Calculated properties

SnThLi₂ in Fm-3m, No. 225 by PBE => formation energy per atom -0.22 eV/atom